Computed values

- Cu4MnTe4 (I-42m): r2SCAN unit cell volume (18 atoms) 420.8 Å³
- TmHF2 (P-3m1, trigonal): r2SCAN unit cell volume 52.80 Å³, number of atoms in the cell 4
- MgB2O4 (Cccm, orthorhombic): PBEsol unit cell volume (Z = 4) 229.0 Å³
- Na2PtH6 (Fm-3m, cubic): LDA unit cell volume 355.2 Å³, number of atoms in the cell 36
- Cu3FeGa4O9 (P-6m2, hexagonal): r2SCAN+U unit cell volume 187.2 Å³, number of atoms in the cell 17, volume per atom 11.01 Å³
- Gd2CTe (P63/mmc, hexagonal): r2SCAN unit cell volume 185.7 Å³, number of atoms in the cell 8
- CuNbN2 (R-3m, rhombohedral): r2SCAN unit cell volume (hexagonal axes, 12 atoms) 148.6 Å³
- C5H7Cl4N2Sb (P21/c, monoclinic): r2SCAN+rVV10 unit cell volume (76 atoms) 1055 Å³, volume per atom 13.88 Å³
- Pb2Ti3O8 (P21/m): r2SCANh unit cell volume (Z = 2) 367.4 Å³
- ZrTiS4 (P-4m2, tetragonal): PBE unit cell volume 117.6 Å³, number of atoms in the cell 6
- K2PbCuCl6 (Fm-3m, cubic): PBEsol unit cell volume (Z = 4) 1069 Å³, volume per atom 26.72 Å³
- Li3AcBi2 (P-3m1): r2SCAN unit cell volume (Z = 1) 156.2 Å³, volume per atom 26.04 Å³
- MgB2C2 (P-3m1, trigonal): PET-OMAD-S (machine-learned potential) unit cell volume (5 atoms) 36.59 Å³
- L12 PdCu3: mBEEF unit cell volume (4 atoms) 49.58 Å³
- B2 WMo (Pm-3m, cubic): SevenNet-l3i5 (machine-learned potential) unit cell volume 32.07 Å³, number of atoms in the cell 2, volume per atom 16.04 Å³
- Sr3Zr2O7 (I4/mmm, tetragonal): r2SCAN unit cell volume 360.0 Å³, number of atoms in the cell 24
- Mn2Pd3Ga (Cmmm, orthorhombic): r2SCAN unit cell volume 352.6 Å³, number of atoms in the cell 24
- TaPt (P4/mmm, tetragonal): PET-OMAD-S (machine-learned potential) unit cell volume 31.71 Å³, number of formula units Z 1, volume per atom 15.86 Å³
- Ta12SnAu3 (Fm-3, cubic): HSE06 unit cell volume (64 atoms) 1149 Å³, volume per atom 17.96 Å³
- AlTiAsO6 (P321, trigonal): r2SCAN unit cell volume 254.3 Å³, number of formula units Z 3
- Nb3Ir2NiZnAl2 (Amm2): MACE-MPA-0 (machine-learned potential) unit cell volume (Z = 2) 276.2 Å³, volume per atom 15.34 Å³
- KPt2Ge2 (C2/c, monoclinic): r2SCAN unit cell volume (20 atoms) 456.2 Å³, volume per atom 22.81 Å³
- ScAlB4 (Pmmm, orthorhombic): PBEsol unit cell volume 54.39 Å³, number of formula units Z 1, volume per atom 9.065 Å³
- Ta3Al2C (P4132, cubic): r2SCAN unit cell volume 351.6 Å³, number of atoms in the cell 24, volume per atom 14.65 Å³